Crystal	Symmetry	Theory	Result
Bi₂La₂Ba₂P	I4/mmm, #139	r2SCAN+rVV10	energy above hull (E_hull) 121 meV atom⁻¹; crystal binding energy relative to isolated atoms 4.33 eV atom⁻¹; total DOS at the Fermi energy 0.64 per eV per atom; bare Sommerfeld coefficient 10.64 mJ/(mol K²); density ρ 5.99 g/cm3; DFT+SOC formation energy -1.236 eV atom⁻¹
VO (vanadium monoxide)	P4/nmm, #129	PBEsol+DMFT	Sommerfeld coefficient 5.844 mJ/(mol K²)
Ni₆Hf₂B	Fm3̄m, #225	PBEsol+DMFT	Sommerfeld coefficient 14.850 mJ/(mol K²)
RhPd₃Te₂	Ibam, #72	r2SCAN meta-GGA	energy above hull (E_hull) 87 meV atom⁻¹; crystal binding energy relative to isolated atoms 3.96 eV atom⁻¹; total DOS at the Fermi energy 0.71 per eV per atom; bare Sommerfeld coefficient 10.02 mJ/(mol K²); density ρ 10.21 g/cm3; DFT+SOC formation energy -0.232 eV atom⁻¹